Computed values

## Mn3PdS6 (space group R-3)
DFT (r2SCAN) results
shear modulus μ: 26.0 GPa
elastic modulus (E): 67.9 GPa
negative ratio of transverse to axial strain: 0.30
crystal density: 4.28 g/cm3
B: 57.6 GPa
universal anisotropy factor A_U: 0.97

## Sn3Br4I2 (space group No. 164)
DFT (LDA) results
remark: doubtful
direction-averaged hole mass m_h (harmonic mean): 1.381 m0

## La4Au3In (space group Pmm2)
DFT (r2SCAN) results
net spin magnetisation including spin-orbit coupling: 0.21 μB per formula unit

## LiPd2Au9 (space group No. 164)
DFT (PBEsol) results
remark: without LO-TO splitting
highest-frequency Γ mode without LO–TO splitting: 299 cm-1

## K4La3PuTe8 (space group R-3m)
r²SCAN+rVV10 results
absolute difference between majority- and minority-spin VBM energies: 0.40 eV
conduction band edge splitting ΔE_c between spin channels: 0.75 eV

## tetragonal lanthanum oxide chloride (space group No. 129)
DFT (r2SCAN) results
hull distance: 0.0 meV/atom
energy of cohesion: 6.20 eV per atom
crystal density: 5.36 g/cm3
observed: density = 5.41 g/cm³

## Ag3AsO4 (silver orthoarsenate) (space group No. 15)
DFT (r2SCAN) results
splitting of the top two valence bands: 0.28 eV

## Hf4AgC2S (space group No. 187)
DFT (PBEsol) results
average volume per atom: 15.4 A^3/atom